| Compound | Symmetry | Functional | Remark | Net moment per formula unit [μB] |
|---|---|---|---|---|
| monoclinic Fe2TiTe3 | P21/m | r2SCAN+rVV10 | - | 0.00 |
| Tl3ScIn2Se6 | C2/m | r2SCAN+rVV10 | - | 0.00 |
| rhombohedral Zr35Ti36NbAl36 | R-3m | r2SCAN | - | 0.00 |
| monoclinic NaBiNiWO6 | Pc | r2SCANh | - | 0.00 |
| B-V2O5 | C2/c | r2SCAN | - | 0.00 |
| monoclinic Eu2Pd4Bi5 | P21/m | PBE+U | another spin order may be lower | 14.22 |
| tetragonal LaBeSiSb | P4/nmm | r2SCAN+rVV10 | - | 0.00 |
| cubic TiFeCoSi | F-43m | LDA | doubtful: the smearing may have much effect on the result; other calculations of this phase find no net moment | 0.92 |
| LaVSb3 | Pbcm | r2SCAN+rVV10 | - | 0.00 |
| cubic TiCrIrZn | F-43m | HSE12 | another spin order may be lower | 3.0 |
| monoclinic Mn3Co2Ni7 | P2/m | r2SCAN | another spin order may be lower | 19.43 |
| cubic VPt3 | Pm-3m | PBEsol | doubtful | 1.25 |
| hexagonal Eu5CuSb3 | P63/mcm | PBE+U | another spin order may be lower | 35.02 |
| olivine-type lithium magnesium phosphate | - | r2SCAN | - | 0.00 |
| cubic NaCdBi | F-43m | r2SCAN+rVV10 | - | 0.00 |
| orthorhombic Pb7CdZr4Ti4O24 | Fmm2 | r2SCANh | - | 0.00 |
| hexagonal MoReTe4 | P-6m2 | r2SCAN | another spin order may be lower | 1.00 |
| rhombohedral BiGaSe2 | R-3m | r2SCAN+rVV10 | - | 0.00 |
| NiCo2Pt | P4/mmm | LDA | - | 4.52 |
| 2H-AgNiO2 | P63/mmc | r2SCAN | - | 1.0 |
| tetragonal KLiMnTe2 | I-4m2 | r2SCAN+rVV10 | - | 0.00 |
| monoclinic KZn3InO5 | P21/m | r2SCAN | - | 0.00 |
| DyAgTe2 | P-421m | LDA | other calculations of this phase find no net moment | 5.0 |
| rhombohedral InGeTe | R-3m | PBEsol | - | 0.00 |
| monoclinic ThSnF6 | P21 | r2SCAN | - | 0.00 |
| Bi2GeTe4 | R-3m | r2SCAN | - | 0.00 |
| monoclinic Cs3K9B24O40Br4 | Cm | r2SCAN | - | 0.00 |
| hexagonal diiron silicide (Fe2Si) | P63/mmc | BLYP | another spin order may be lower | 3.11 |
| B2 cobalt aluminide | Pm-3m | LAK | doubtful | 0.09 |
| tetragonal Cs2LiCuTe2 | P-4m2 | HSE06+D3 | - | 0.00 |
| tetragonal K2NiFeO4 | I-4 | r2SCAN | - | 2.0 |
| MoVSTe3 | P3m1 | LDA (VWN) | - | 0.44 |